Computed values

a LaAl0.5Sc0.5O3/KNbO3 heterostructure on a (001) NaTa0.75Nb0.25O3 substrate was studied in a dielectric-dependent hybrid + spin-orbit coupling, where its valence band discontinuity ΔE_v (positive if higher in LaAl0.5Sc0.5O3) equals -0.001 eV, its computed band gap E_g of LaAl0.5Sc0.5O3 equals 6.534 eV and its computed band gap E_g of KNbO3 equals 2.997 eV.
Within HSE06 + spin-orbit coupling, a Zn0.875Cd0.0625Mg0.0625S/Al0.0625Ga0.9375P heterostructure on a (110) Al0.0625Ga0.9375P substrate is found to have a valence band discontinuity ΔE_v (positive if higher in Zn0.875Cd0.0625Mg0.0625S) of -1.139 eV, a computed band gap E_g of Zn0.875Cd0.0625Mg0.0625S of 3.266 eV and a computed band gap E_g of Al0.0625Ga0.9375P of 2.227 eV.
Within HSE06 + spin-orbit coupling, a MgS0.1875Se0.8125/InP heterostructure on a (110) InP substrate is found to have a valence band discontinuity ΔE_v (positive if higher in MgS0.1875Se0.8125) of -1.458 eV, a computed band gap E_g of MgS0.1875Se0.8125 of 3.602 eV and a computed band gap E_g of InP of 1.384 eV.
Within HSE06 + spin-orbit coupling, Ge0.875Sn0.125/Zn0.8125Cd0.1875Se on ZnSe0.8125Te0.1875(110) is found to have a valence band discontinuity ΔE_v (positive if higher in Ge0.875Sn0.125) of 1.674 eV, a computed band gap E_g of Ge0.875Sn0.125 of 0.306 eV and a computed band gap E_g of Zn0.8125Cd0.1875Se of 2.069 eV.
GaAs/In0.5Al0.25Ga0.25P on GaAs(001) was studied in HSE06 + spin-orbit coupling, where its valence band discontinuity ΔE_v (positive if higher in GaAs) equals 0.596 eV and its computed band gap E_g of GaAs equals 1.30 eV.
InP/Zn0.1875Cd0.8125S on InP(110) was studied in HSE06 + spin-orbit coupling, where its valence band discontinuity ΔE_v (positive if higher in InP) equals 0.875 eV, its computed band gap E_g of InP equals 1.384 eV and its computed band gap E_g of Zn0.1875Cd0.8125S equals 2.089 eV.
Within a dielectric-dependent hybrid + spin-orbit coupling, a β-AlIn0.5Ga0.5O3/β-Al0.25In0.25Ga1.5O3 heterostructure on a (−201) β-AlIn0.5Ga0.5O3 substrate (remark: this method failed a lab check: barrier for holes) is found to have a valence band discontinuity ΔE_v (positive if higher in β-AlIn0.5Ga0.5O3) of 0.057 eV.
Within HSE06 + spin-orbit coupling, a Cd0.875Mg0.125Se/GaAs0.1875Sb0.8125 heterostructure on a (110) Cd0.875Mg0.125Se substrate is found to have a valence band discontinuity ΔE_v (positive if higher in Cd0.875Mg0.125Se) of -1.531 eV, a computed band gap E_g of Cd0.875Mg0.125Se of 1.616 eV and a computed band gap E_g of GaAs0.1875Sb0.8125 of 0.357 eV.
Within HSE06 + spin-orbit coupling, Al0.375Ga0.625As0.875Sb0.125/Ge on Ge(110) is found to have a valence band discontinuity ΔE_v (positive if higher in Al0.375Ga0.625As0.875Sb0.125) of -0.545 eV, a computed band gap E_g of Al0.375Ga0.625As0.875Sb0.125 of 1.541 eV and a computed band gap E_g of Ge of 0.716 eV.
a Ge/Hg0.125Zn0.875S0.0625Se0.9375 heterostructure on a (110) GaAs substrate was studied in HSE06 + spin-orbit coupling, where its valence band discontinuity ΔE_v (positive if higher in Ge) equals 1.291 eV, its computed band gap E_g of Ge equals 0.711 eV and its computed band gap E_g of Hg0.125Zn0.875S0.0625Se0.9375 equals 1.884 eV.
Within a dielectric-dependent hybrid + spin-orbit coupling, a Sr0.5Ca0.5HfO3/PbHfO3 heterostructure on a (001) Sr0.5Ca0.5HfO3 substrate is found to have a valence band discontinuity ΔE_v (positive if higher in Sr0.5Ca0.5HfO3) of -1.262 eV, a computed band gap E_g of Sr0.5Ca0.5HfO3 of 6.492 eV and a computed band gap E_g of PbHfO3 of 3.430 eV.
Within HSE06 + spin-orbit coupling, a Zn0.9375Mg0.0625Se/Ge heterostructure on a (110) Ge substrate is found to have a valence band discontinuity ΔE_v (positive if higher in Zn0.9375Mg0.0625Se) of -1.612 eV, a computed band gap E_g of Zn0.9375Mg0.0625Se of 2.373 eV and a computed band gap E_g of Ge of 0.716 eV.
Within HSE06 + spin-orbit coupling, an In0.375Ga0.625N/In0.3125Al0.125Ga0.5625N heterostructure on a (10−10) In0.375Ga0.625N substrate (remark: this method failed a lab check: barrier for holes) is found to have a valence band discontinuity ΔE_v (positive if higher in In0.375Ga0.625N) of -0.0311 eV.
Within a dielectric-dependent hybrid + spin-orbit coupling, a La0.5Bi0.5Sc0.5In0.5O3/KNbO3 heterostructure on a (001) PbHf0.75Sn0.25O3 substrate is found to have a valence band discontinuity ΔE_v (positive if higher in La0.5Bi0.5Sc0.5In0.5O3) of 0.384 eV, a computed band gap E_g of La0.5Bi0.5Sc0.5In0.5O3 of 4.017 eV and a computed band gap E_g of KNbO3 of 2.694 eV.
Within a dielectric-dependent hybrid + spin-orbit coupling, a β-Al1.25In0.25Ga0.5O3/β-Al0.75In0.25GaO3 heterostructure on a (010) β-AlIn0.25Ga0.75O3 substrate (remark: this method failed a lab check: barrier for holes) is found to have a valence band discontinuity ΔE_v (positive if higher in β-Al1.25In0.25Ga0.5O3) of -0.154 eV.